Within r2SCAN, PdSc3 in Cmcm, orthorhombic (remark: the magnetic order is undecided) is found to have a total magnetic moment of 1.54 μB per formula unit.
Hf4Ni4Si7 in I4/mmm, tetragonal was studied in r2SCAN, where its total magnetic moment equals 0.00 μB per formula unit.
Rb2LiGdF6 in Fm-3m was studied in r2SCAN, where its total magnetic moment equals 7.0 μB per formula unit.
Within r2SCAN, B3InO9Sr3 in R-3, rhombohedral is found to have a total magnetic moment of 0.00 μB per formula unit.
Within r2SCAN, Al3Sr2 in Fdd2, orthorhombic is found to have a total magnetic moment of 0.00 μB per formula unit.
Within OFR2, Co4Cu3Pd in P-6m2, hexagonal (remark: another spin order may be lower) is found to have a total magnetic moment of 7.23 μB per formula unit.
AlCo3Cu2 in C2/m, monoclinic was studied in SOGGA11 (remark: another spin order may be lower), where its total magnetic moment equals 3.39 μB per formula unit.
Within r2SCAN+D4, Y2SiBr2 in P-3m1 is found to have a total magnetic moment of 0.00 μB per formula unit.
Within r2SCAN, CaIr2GaGe in I4mm is found to have a total magnetic moment of 0.00 μB per formula unit.
HgMnO6Te in P-31c, trigonal was studied in r2SCAN, where its total magnetic moment equals 0.00 μB per formula unit.
BaZnSb2O5 in Pnma was studied in r2SCAN, where its total magnetic moment equals 0.00 μB per formula unit.
AsCrPd in Pnma, orthorhombic was studied in mBEEF, where its total magnetic moment equals 3.20 μB per formula unit.
Fe2NiSn in P4/mmm was studied in PBEsol (remark: another spin order may be lower), where its total magnetic moment equals 4.69 μB per formula unit.
Within PBE, SeTeV in P-3m1, trigonal (remark: another spin order may be lower) is found to have a total magnetic moment of 0.89 μB per formula unit.
AlFeNi3Pd3 in P-4m2, tetragonal was studied in optB86b-vdW (remark: another spin order may be lower), where its total magnetic moment equals 4.96 μB per formula unit.
Al3Cu2Ge in R3m, rhombohedral was studied in r2SCAN, where its total magnetic moment equals 0.00 μB per formula unit.